First-principles data

Co2ZrSi2 (space group I4/mmm) by PBE => conventional cell volume 135.4 Å³, number of atoms in the cell 10
β-SnS (space group Cmcm) by r²SCAN+rVV10 => cell volume (8 atoms) 191.4 Å³